Computed values

Calculations on tetragonal AsGa2Se4 in P4/nnc with r²SCAN + spin-orbit coupling yield a valence-band spin-splitting energy of 0.00 meV, a coefficient α of the SOC-induced valence-band spin splitting of 0.00 eV Å, a conduction band spin-splitting energy of 0.00 meV and a spin-splitting strength α in the conduction band of 0.00 eV Å.